Mn5VO12 in C2/m
functional: r²SCAN+U+rVV10
hole mass mh along the layers: 7.6 m_e
DOS effective mass m*_DOS (holes): 12 m_e
effective density of states in the valence band at 300 K: 9.8e+20 cm⁻³
separation of the two highest valence bands in the VBM spin channel: 0.88 eV
energy offset to the valence-band maximum of the other spin channel: 1.12 eV